Computed values

Crystal	Space group	experimental value	Method	Result
CrTb₃Se₆	Pnnm, No. 58	-	DFT (r2SCAN)	electron density of states mass 0.26 m_e; effective density of conduction states at 300 K 3.4e+18 per cm³; distance to the next conduction band of its spin 0.26 eV; distance to the conduction bottom of the other spin 0.25 eV; hole mass 0.51 m_e; hole density of states mass 0.44 m_e
Au₂SrS₂	I4₁/amd, No. 141	-	r2SCAN+rVV10	electron density of states mass 0.79 m_e; effective density of conduction states at 300 K 1.8e+19 per cm³; distance to the next conduction band 0.00 eV; hole mass 0.63 m_e; hole density of states mass 1.2 m_e; effective density of valence states at 300 K 3.4e+19 per cm³
RbAgPuCl5	C2/c	-	r2SCAN+rVV10	electron density of states mass 13 m_e; effective density of conduction states at 300 K 1.2e+21 per cm³; distance to the next conduction band of its spin 0.00 eV; distance to the conduction bottom of the other spin 1.60 eV; hole density of states mass 24 m_e; effective density of valence states at 300 K 2.9e+21 per cm³
OsBiRbO₆	P312, No. 149	-	DFT (r2SCAN)	electron density of states mass 10 m_e; effective density of conduction states at 300 K 8.5e+20 per cm³; distance to the next conduction band 0.00 eV; hole mass 1.3 m_e; hole density of states mass 4.0 m_e; effective density of valence states at 300 K 2e+20 per cm³
Ce₃LaCs₄S₈	R-3m, No. 166	-	r2SCAN+rVV10	electron density of states mass 0.94 m_e; effective density of conduction states at 300 K 2.3e+19 per cm³; distance to the next conduction band of its spin 0.00 eV; distance to the conduction bottom of the other spin 0.08 eV; hole density of states mass 21 m_e; effective density of valence states at 300 K 2.5e+21 per cm³
Er₂TbSmN₄	P2/m, No. 10	-	DFT (r2SCAN)	electron density of states mass 0.45 m_e; effective density of conduction states at 300 K 7.6e+18 per cm³; distance to the next conduction band 0.01 eV; hole mass 0.49 m_e; hole density of states mass 0.98 m_e; effective density of valence states at 300 K 2.4e+19 per cm³
Cs3Br2Cl	Immm	-	r2SCAN+rVV10	electron density of states mass 0.39 m_e; effective density of conduction states at 300 K 6.1e+18 per cm³; distance to the next conduction band 1.14 eV; hole mass 2.5 m_e; hole density of states mass 10 m_e; effective density of valence states at 300 K 7.9e+20 per cm³
NdMnO3	Pnma	-	r2SCAN+U	electron density of states mass 1.3 m_e; effective density of conduction states at 300 K 3.8e+19 per cm³; distance to the next conduction band of its spin 1.05 eV; distance to the conduction bottom of the other spin 2.07 eV; hole mass 2.3 m_e; hole density of states mass 2.6 m_e
39H-SiC	P3m1	SiC (6H, P63mc): hole mass 1 m_e (single overall value)	DFT (r2SCAN)	electron density of states mass 0.76 m_e; effective density of conduction states at 300 K 1.7e+19 per cm³; distance to the next conduction band 0.04 eV; hole mass 1.9 m_e; hole density of states mass 1.3 m_e; effective density of valence states at 300 K 3.9e+19 per cm³
EuH₂F₄	Fddd, No. 70	-	DFT (r2SCAN)	electron density of states mass 0.34 m_e; effective density of conduction states at 300 K 5.1e+18 per cm³; distance to the next conduction band of its spin 1.58 eV; distance to the conduction bottom of the other spin 0.31 eV; distance to the next valence band of its spin 0.00 eV
CsGdBeS3	Cmcm	-	r2SCAN+rVV10	electron density of states mass 0.94 m_e; effective density of conduction states at 300 K 2.3e+19 per cm³; distance to the next conduction band of its spin 0.14 eV; hole mass 1.1 m_e; hole density of states mass 2.2 m_e; effective density of valence states at 300 K 8.5e+19 per cm³
Ga₂Te₂Se	Cc, No. 9	-	r2SCAN+rVV10	electron density of states mass 0.50 m_e; effective density of conduction states at 300 K 8.9e+18 per cm³; distance to the next conduction band 0.19 eV; hole mass 0.83 m_e; hole density of states mass 1.1 m_e; effective density of valence states at 300 K 2.9e+19 per cm³
Ba2Ca2Bi3	C2/m	-	r2SCAN+rVV10	electron density of states mass 1.2 m_e; effective density of conduction states at 300 K 3.2e+19 per cm³; distance to the next conduction band 0.39 eV; hole mass 0.88 m_e; hole density of states mass 1.7 m_e; effective density of valence states at 300 K 5.6e+19 per cm³
C₅H₇BClNO₂	Pc, No. 7	-	r2SCAN+rVV10	electron density of states mass 18 m_e; effective density of conduction states at 300 K 1.9e+21 per cm³; distance to the next conduction band 0.00 eV; hole mass 8.3 m_e; hole density of states mass 11 m_e; effective density of valence states at 300 K 8.8e+20 per cm³
InNiAgF₆	P-31c, No. 163	-	r2SCAN+U	electron density of states mass 0.52 m_e; effective density of conduction states at 300 K 9.4e+18 per cm³; distance to the next conduction band of its spin 1.30 eV; hole mass 9.2 m_e; hole density of states mass 20 m_e; effective density of valence states at 300 K 2.2e+21 per cm³
VNa₆I₈	Fm-3m, No. 225	-	r2SCAN+U+rVV10	electron density of states mass 2.5 m_e; effective density of conduction states at 300 K 1e+20 per cm³; distance to the next conduction band of its spin 0.06 eV; hole mass 20 m_e; hole density of states mass 13 m_e; effective density of valence states at 300 K 1.2e+21 per cm³